Simulation summary

crystal, symmetry, system, method, remark, result
CaNb₂O₆(010) surface, "C2/m, no. 12", 5.7 Å film, HSE06 hybrid DFT, -, calculated band gap 5.02 eV
Ba5Ag2Sn, Fmmm, "neutral Ag interstitial, 32-atom cell", OFR2, -, density of states within about 0.4 eV of the Fermi level 0.912 states/eV per atom
Ag2FeScO4, P-3m1, -, r²SCAN+U, -, mean Bader basin volume (Ag) 19.3 Å³; mean Bader basin volume (Fe) 8.0 Å³; mean Bader basin volume (Sc) 8.1 Å³; mean Bader basin volume (O) 12.6 Å³
Na3Ca2MoO6, C2/m, -, r²SCAN+U, -, Neel temperature 5.2 K; mean field temperature 7.8 K; Curie Weiss temperature -1.9 K; magnon bandwidth 5.6 meV; fastest magnon speed 2.6 km/s; slowest magnon speed 0.66 km/s
InSeSi, "R3̄m, no. 166", -, GW (G0W0 from r²SCAN), -, calculated band gap 1.59 eV
amorphous Sb31Ge22Se47, -, -, r²SCAN+rVV10, a learned potential made the glass; its conductivities tend to be high, Cahill-Pohl minimum thermal conductivity at 300 K 0.30 W/(m K); Cahill-Pohl minimum thermal conductivity at high temperature 0.31 W/(m K); longitudinal speed of sound 2.50 km/s; transverse speed of sound 1.37 km/s
"ZnₓCd₁₋ₓTe (x = 0.0625)/ZnₓMg₁₋ₓTe (x = 0.25), strained to Zn₀.₃₇₅Cd₀.₆₂₅Te (001)", -, -, HSE06+SOC, -, electron barrier from the first layer into the second 0.758 eV; hole barrier from the first layer into the second 0.593 eV; calculated first layer's gap 1.27 eV; calculated second layer's gap 2.62 eV
baddeleyite-type HfO₂, -, lutetium-on-hafnium substitution adjacent to the copper interstitial (Lu(Hf)–Cuᵢ), PBE0, -, transition level above valence band (+2/+1) 1.22 eV; transition level above valence band (+1/0) 3.06 eV; transition level above valence band (0/-2) 5.42 eV
KO₃Sb, "Fd3̄m, no. 227", -, r2SCAN meta-GGA, -, rms displacement along one axis at 298 K (K) 0.169 Å; rms displacement along one axis at 298 K (Sb) 0.051 Å; rms displacement along one axis at 298 K (O) 0.078 Å
AlZn₃, "C2/m, no. 12", +2% biaxial strain in the (010) plane, HSE06 hybrid DFT, -, lowest optical phonon at the zone centre (negative if imaginary) 76.18 cm⁻¹
F₄LiMgNa, "Imma, no. 74", -, r2SCAN meta-GGA, -, formation energy -3.35 eV per atom
ordered Ba₀.₅Ca₀.₅Se₀.₂₅S₀.₂₅Te₀.₅, "Pm, no. 6", 1 + 1 superlattice, HSE06 hybrid DFT, -, calculated band gap 2.23 eV